DFT results

* V2CoNi (P4/mmm, #123): r2SCAN (remark: metallic, and in good metals electrons carry most of the heat) Pugh's ratio B/G 2.58, speed of longitudinal sound waves 6.34 km s⁻¹, shear sound velocity 3.21 km s⁻¹, mean sound speed 3.59 km s⁻¹, Debye characteristic temperature 472 K, minimum lattice thermal conductivity κ_min 1.4 W/(m·K)